{"formula": "Si₂SnGe", "sg": "Cc, #9", "xc": "GFN1-xTB (tight binding)", "unit-cell volume (16 atoms) [Å³]": 393.7, "volume per atom [Å³]": 24.61}
{"formula": "BiPtOsO₆", "sg": "P312, #149", "xc": "r2SCAN", "cell volume V [Å³]": 117.9, "number of formula units Z": 1}
{"formula": "HfZrTi₂P₂", "sg": "I4mm, #107", "xc": "PET-OMat-S (machine-learned potential)", "conventional cell volume [Å³]": 195.5, "number of atoms in the cell": 12, "volume per atom [Å³]": 16.30}
{"formula": "Al₃As₂Sb", "sg": "P3m1, #156", "xc": "PBEsol", "cell volume V (6 atoms) [Å³]": 149.1}